Simulation summary

Task: estimate the HSE06 hybrid DFT result for Ag2HgS3SiTe (No. 8).
Answer: conventional cell volume (Z = 2) 393.6 Å³

Task: estimate the DFT (PBE) result for wurtzite SiGe (P63mc).
Answer: conventional cell volume 88.29 Å³, number of formula units Z 2 and volume per atom 22.07 Å³

Task: estimate the vdW-DF2 result for Al9Mo2Nb (No. 69).
Answer: conventional cell volume (48 atoms) 767.4 Å³

Task: estimate the r2SCAN meta-GGA result for CaCuNi (No. 8).
Answer: conventional cell volume (12 atoms) 218.8 Å³ and volume per atom 18.23 Å³

Task: estimate the MACE-MPA-0 (machine-learned potential) result for ordered Sr0.5Ca0.5Te (No. 166).
Answer: conventional cell volume (hexagonal axes, 12 atoms) 423.9 Å³ and volume per atom 35.33 Å³

Q: What does HSE06 hybrid DFT give for HfS (I41md)?
A: The conventional cell volume (Z = 4) is 134.2 Å³.

Task: estimate the r2SCAN meta-GGA result for HfZr2Ni3PdAs4 (Pm).
Answer: conventional cell volume (11 atoms) 182.9 Å³

Task: estimate the MACE-MPA-0 (machine-learned potential) result for RbCuO2 (C2/c).
Answer: conventional cell volume 327.7 Å³, number of formula units Z 4 and volume per atom 20.48 Å³

Task: estimate the SevenNet-0 (machine-learned potential) result for CoCuNiTi (No. 47).
Answer: conventional cell volume (Z = 1) 47.88 Å³

Q: What does r2SCAN meta-GGA give for EuGd2Se4 (No. 122)?
A: The conventional cell volume is 698.0 Å³, the number of atoms in the cell is 28 and the volume per atom is 24.93 Å³.

Task: estimate the r2SCAN+rVV10 result for Sn4TeBr6 (Cm).
Answer: conventional cell volume 690.1 Å³ and number of atoms in the cell 22

Q: What does HSE06 hybrid DFT give for Al2As5Ga3InP (No. 146)?
A: The conventional cell volume (hexagonal axes, Z = 3) is 836.7 Å³.